When SrMgC4 [P42/nnm] is calculated with r2SCAN meta-GGA, the conventional cell volume (12 atoms) is 254.5 Å³ and the volume per atom is 21.21 Å³.
We ran r2SCAN+rVV10 on NaCl-type ScBi and found that its conventional cell volume (8 atoms) is 214.2 Å³.
When HfZr5GaSb2 [Amm2] is calculated with r2SCAN meta-GGA, the conventional cell volume is 393.6 Å³ and the number of formula units Z is 2.
When In2ScB2N5 [Cm] is calculated with DFT (PBEsol), the conventional cell volume is 211.1 Å³, the number of formula units Z is 2 and the volume per atom is 10.55 Å³.
We ran SCAN on Cs$_2$PbCl$_5$Br [No. 107] and found that its conventional cell volume (Z = 2) is 593.8 Å³.
When Li$_2$AgAsI$_6$ [No. 148] is calculated with MACE-MPA-0 (machine-learned potential), the conventional cell volume (hexagonal axes, 30 atoms) is 998.7 Å³.
When B1 PbSe is calculated with rev-vdW-DF2, the conventional cell volume is 234.8 Å³, the number of formula units Z is 4 and the volume per atom is 29.35 Å³.
When yttrium scandium nitride (YSc$_2$N$_3$) [No. 63] is calculated with HSE06 hybrid DFT, the conventional cell volume (24 atoms) is 349.0 Å³.
We ran HSE06+D3 on Ge$_2$As$_2$TeSe$_4$ [No. 164] and found that its conventional cell volume is 199.3 Å³ and its number of formula units Z is 1.
When potassium strontium chloride (KSr$_2$Cl$_5$) [No. 140] is calculated with r2SCAN+rVV10, the conventional cell volume is 856.6 Å³ and the number of formula units Z is 4.
When the Pt-Pd-Ni compound Pt$_2$Pd$_2$Ni$_5$ [No. 12] is calculated with DFT (PBEsol), the conventional cell volume is 224.7 Å³ and the number of atoms in the cell is 18.
When lithium silver niobium sulfide (LiAg$_2$NbS$_4$) [No. 111] is calculated with optB88-vdW, the conventional cell volume is 220.6 Å³ and the number of formula units Z is 1.
When LaPdPO [No. 129] is calculated with r2SCAN meta-GGA, the conventional cell volume (8 atoms) is 143.6 Å³.
When NaSr$_2$AsO [No. 123] is calculated with SevenNet-l3i5+D3(BJ) (machine-learned potential), the conventional cell volume is 112.0 Å³ and the number of formula units Z is 1.
When barium hafnium arsenide (BaHfAs$_2$) [No. 194] is calculated with r2SCAN meta-GGA, the conventional cell volume is 211.2 Å³ and the number of atoms in the cell is 8.
When magnesium cadmium telluride (MgCdTe$_2$) [No. 115] is calculated with PBE+D3(BJ), the conventional cell volume is 134.1 Å³ and the number of formula units Z is 1.